Calculated properties

Compound, Space group, System, Theory, Remark, Result
wurtzite AlN, P63mc, native N interstitial complexed with Sc substituting for Al, r2SCAN, -, (2+/+) double donor level above the valence band -0.01 eV; (+/0) donor level above the valence band 1.21 eV; acceptor ionization energy (0/−) 2.06 eV; (−/3−) transition level above the valence band 4.30 eV
HfZr3N, Pmn21, -, the RPA on formation and cohesion (on r²SCAN's orbitals), -, RPA atomization energy per atom 6.55 eV per atom
Pd6In2B, P4/mmm, -, r2SCAN, -, principal component of the electric field gradient at the indium site 0.69 ×10²¹ V/m²; EFG asymmetry (In) 0.00; In quadrupolar coupling constant CQ (absolute value) 12.9 MHz; In NQR frequency ν_NQR (highest line) 2.15 MHz; principal component of the electric field gradient at the boron site -0.28 ×10²¹ V/m²; EFG asymmetry (B) 0.00
orthorhombic YCoO3, -, -, r²SCAN+U, -, average QTAIM atomic volume of Y 11.6 Å^3; average QTAIM atomic volume of Co 7.2 Å^3; average QTAIM atomic volume of O 10.8 Å^3
Be2Br3Cl, Cm, -, r²SCAN+rVV10, -, bromine 4p occupation number per atom 5.2; Br 4p-band center vs. VBM (occupied states) -1.58 eV; chlorine 3p occupation number per atom 5.3; Cl 3p-band center vs. VBM (occupied states) -2.60 eV
CaCuF4, I4/mcm, at 300 K, r2SCAN, -, 50% thermal conductivity accumulation frequency at 100 nm grain size 78 cm-1; 90% thermal conductivity accumulation frequency at 100 nm grain size 250 cm-1
Pt2Ge, Pnma, -, r2SCAN, -, average QTAIM atomic volume of Pt 17.7 Å^3; average QTAIM atomic volume of Ge 11.5 Å^3
Pd14ZnBi, P4/mmm, -, r2SCAN, -, reflectivity for light of wavelength 450 nm 59 %; reflectivity for light of wavelength 550 nm 64 %; reflectivity for light of wavelength 633 nm 69 %; reflectivity for light of wavelength 650 nm 69 %
La5P4Te, Immm, -, r²SCAN+rVV10, -, calculated fundamental gap including spin–orbit effects 0.00 eV
KAgS, Cmcm, -, r²SCANh, without LO-TO splitting, highest phonon wavenumber at q = 0 (without LO–TO splitting) 331 cm-1
rock-salt HfC, Fm-3m, -, HSE06, -, calculated band-gap energy 0.00 eV
Cs2Sr(N3)4, Cmcm, -, HSE06, -, calculated smallest direct gap 5.22 eV; calculated fundamental gap including spin–orbit effects 5.21 eV
TiVS2, P63/mmc, -, r2SCAN, -, atomic volume 15.1 Å^3/atom
RbNaTl2Cl8, I-4, -, r²SCAN+rVV10, -, principal component of the electric field gradient at the rubidium site -0.23 ×10²¹ V/m²; EFG asymmetry (Rb) 0.00; Rb quadrupolar coupling constant CQ (absolute value) 0.743 MHz; Rb NQR frequency ν_NQR (highest line) 0.371 MHz; principal component of the electric field gradient at the sodium site 0.175 ×10²¹ V/m²; EFG asymmetry (Na) 0.00
AgTaWO6, P-31c, -, HSE06, -, calculated smallest direct gap 3.19 eV; calculated fundamental gap including spin–orbit effects 2.94 eV; calculated direct band gap with SOC 3.12 eV
ZrFeB4, Cmmm, -, r²SCAN + spin-orbit coupling, -, magnetocrystalline anisotropy constant 0.29 MJ/m³; magnetic anisotropy energy (MAE) 0.096 meV per magnetic atom
CsBeBr3, R3m, -, r²SCAN+rVV10, -, formation enthalpy -1.54 eV per atom
Sn3GeTe4, P4/mmm, -, r²SCAN+rVV10, -, elastic stiffness constant C11 92.0 GPa; elastic stiffness constant C12 51.2 GPa; elastic stiffness constant C13 1.2 GPa; elastic stiffness constant C33 143 GPa; elastic stiffness constant C44 19.7 GPa; elastic stiffness constant C66 70.1 GPa
ε-Fe2N (10-10), -, "Fe2N-terminated, with Fe2N and Fe2N beneath", r2SCAN, -, E_vac − EF 4.43 eV
LaMoO5, P21/c, electrons, r²SCAN + spin-orbit coupling, -, thermoelectric power (TEP) at 900 K with doping of 1e+18 per cubic centimetre -776 uV/K; thermoelectric power (TEP) at 900 K with doping of 1e+19 per cubic centimetre -578 uV/K; thermoelectric power (TEP) at 900 K with doping of 1e+20 per cubic centimetre -380 uV/K; thermoelectric power (TEP) at 900 K with doping of 1e+21 per cubic centimetre -185 uV/K
La2(SeO3)3, Pnma, -, HSE06, -, calculated band-gap energy 5.05 eV
Y2Au2Sn, P4/mbm, -, r2SCAN, -, B0 91 GPa
Sr2Sn3O8, C2/m, -, r2SCAN, without LO-TO splitting, highest phonon wavenumber at q = 0 (without LO–TO splitting) 619 cm-1
KAuPuS3, Cmcm, -, r²SCAN+rVV10 shifted to the HSE06 gap, -, long-wavelength index of refraction 2.73; optical dielectric constant 7.44; n(589 nm) 2.92; long-wavelength birefringence 0.708; Δn at 589 nm 0.884; direct-transition absorption onset at α = 1 × 10⁴ cm⁻¹ 1.59 eV
Zr2NiAs, P21/m, -, r2SCAN, -, reflectivity for light of wavelength 450 nm 45 %; reflectivity for light of wavelength 550 nm 41 %; reflectivity for light of wavelength 633 nm 46 %; reflectivity for light of wavelength 650 nm 46 %
Fe9SnSi2, Immm, -, PBEsol, -, net magnetic moment μ 1.27 μB/atom
C30H28N6NiO4S2, P-1, -, r²SCAN+rVV10, -, energy separation ΔE to the next valence band 0.21 eV
C12H18Al2Cl6S2, C2/c, self-localized hole, r²SCAN+rVV10, -, EST 0.25 eV; Et − Ev 0.55 eV; energy cost of the lattice distortion 0.30 eV
Cu2ScO4, C2/c, at 600 K, r2SCAN, -, κL 6.2 W/(m·K); κL (isotopically pure) 6.3 W/(m·K); lattice contribution to the thermal conductivity with 100 nm grains 5.0 W/(m·K); phononic thermal diffusivity 1.6 mm²/s; volumetric heat capacity at constant volume 3.89 MJ/(m³ K); anharmonic phonon line width in % of frequency (heat-capacity-weighted average) 2.4
RbMgAuTe2, Cmme, -, HSE06, -, formation enthalpy -0.87 eV per atom
Dy2Cr2C3, C2/m, -, r2SCAN, -, elastic stiffness constant C46 18.9 GPa
InSe, Pnnm, -, r²SCAN+rVV10, -, F_vib including zero-point energy at 50 K 22 meV per atom; F_vib including zero-point energy at 100 K 16 meV per atom; F_vib including zero-point energy at 200 K -11 meV per atom; F_vib including zero-point energy at 298 K -49 meV per atom; F_vib including zero-point energy at 600 K -209 meV per atom; F_vib including zero-point energy at 1000 K -481 meV per atom